Computed values

cubic In$_2$O$_3$(110) deposited on t-ZrO$_2$(100) / r²SCAN+rVV10 / work of separation: 2.77 J m⁻² / shortest nearest-neighbour distance across the interface: 2.09 Å / dipole-induced potential shift at the interface: 0.01 eV
monoclinic Ni$_3$Sn$_4$(001) deposited on cubic SrZrO$_3$(100) / r²SCAN+rVV10 (remark: this method failed a lab check: work of separation) / work of separation: 1.30 J m⁻²
tetragonal AlInAs$_2$(100) [zincblende (110)] deposited on cubic InP(110) / r²SCAN+rVV10 / work of separation: 1.82 J m⁻² / shortest nearest-neighbour distance across the interface: 2.37 Å / dipole-induced potential shift at the interface: 0.0918 eV